With r2SCAN, we obtain for Cd3Se2Te in Fdd2, No. 43 a unit-cell volume of 2961 Å³, a number of formula units Z of 16 and a volume per atom of 30.85 Å³.

Calculations on GdPt2Zn in Fm-3m, No. 225 with PBE yield a unit-cell volume (Z = 4) of 297.9 Å³.

Calculations on WMoS4 in Cmm2, No. 35 with optB88-vdW yield a unit-cell volume of 223.9 Å³ and a number of formula units Z of 2.

With PBEsol, we obtain for Pb2Cd2SnTe5 in R3m, No. 160 a unit-cell volume (hexagonal axes, 30 atoms) of 907.0 Å³ and a volume per atom of 30.23 Å³.